r2SCAN meta-GGA predicts that B2 ruthenium aluminide has a cell volume V of 26.52 Å³ and a number of formula units Z of 1. r2SCAN+rVV10 gives C3H5CdCl3N2 (C2/c, no. 15) a volume of the unit cell (Z = 8) of 1534 Å³. DFT (PBEsol) predicts that B2NP (Pmc21, no. 26) has a unit cell volume (8 atoms) of 68.60 Å³. DFT (PBE) gives ScAlO3 (P3m1, no. 156) a unit cell volume of 58.80 Å³ and a number of formula units Z of 1. r2SCAN+SOC predicts that La2AsTe (R3m, no. 160) has a unit-cell volume (hexagonal axes) of 386.6 Å³ and a number of atoms in the cell of 12. r2SCAN+U gives Ni2K3F7 (I4/mmm, no. 139) a unit cell volume (24 atoms) of 338.9 Å³. DFT-LDA gives CuTi (P-6m2, no. 187) a conventional cell volume of 26.37 Å³ and a number of atoms in the cell of 2. PET-OMat-S (machine-learned potential) predicts that NiPd3Mn4 (P4/mmm, no. 123) has a unit cell volume (8 atoms) of 115.4 Å³ and a volume per atom of 14.42 Å³. PET-MAD-S 1.6 (machine-learned potential) predicts that AlWTi2 (P4/mmm, no. 123) has a cell volume (Z = 1) of 64.27 Å³. MACE-MPA-0 (machine-learned potential) predicts that Ni6ZnGe (P-6m2) has a volume of the conventional unit cell of 91.24 Å³ and a number of atoms in the cell of 8. DFT (PBEsol) gives BiSbSe3 (Pnma, no. 62) a unit cell volume (20 atoms) of 538.4 Å³. AM05 gives Pd (Fm-3m) a cell volume V of 58.26 Å³ and a number of atoms in the cell of 4. PET-OMat-S (machine-learned potential) gives FeGe2SeTe2 (Immm, no. 71) (remark: not the ground state) a cell volume V of 287.2 Å³ and a number of atoms in the cell of 12. DFT (PBEsol) predicts that InAlAg2O4 (P-31m, no. 162) has a unit cell volume of 304.0 Å³, a number of formula units Z of 3 and a volume per atom of 12.67 Å³. r2SCAN meta-GGA predicts that Zr2Hf3N4 (C2/m, no. 12) has a cell volume V (Z = 2) of 235.8 Å³. DFT (PBE) predicts that fcc cobalt has a volume of the conventional unit cell (4 atoms) of 43.55 Å³. r2SCAN meta-GGA gives Lu2ErN3 (P-3m1, no. 164) a cell volume of 81.12 Å³, a number of atoms in the cell of 6 and a volume per atom of 13.52 Å³. HSE06 hybrid DFT gives In2PbBaN2 (Imma, no. 74) a unit-cell volume (Z = 4) of 536.5 Å³ and a volume per atom of 22.35 Å³. r2SCAN meta-GGA gives TlMnSe2 (C2/m) a volume of the unit cell of 451.5 Å³, a number of formula units Z of 4 and a volume per atom of 28.22 Å³. r2SCAN meta-GGA predicts that ZnCo4Si3 (R3, no. 146) has a unit cell volume (hexagonal axes) of 263.3 Å³ and a number of atoms in the cell of 24. r2SCAN meta-GGA gives Nb14Li9S28 (P-1, no. 2) a unit cell volume (51 atoms) of 887.9 Å³. r2SCAN meta-GGA predicts that Zn2HgSeTe2 (P2, no. 3) has a unit-cell volume of 155.8 Å³ and a number of formula units Z of 1. DFT (PBEsol) gives Ti2Te3 (C2/m, no. 12) a unit-cell volume (Z = 4) of 467.2 Å³ and a volume per atom of 23.36 Å³. PET-MAD-S 1.6 (machine-learned potential) gives Ba2CN2BrI (P1, no. 1) a cell volume (Z = 1) of 204.0 Å³.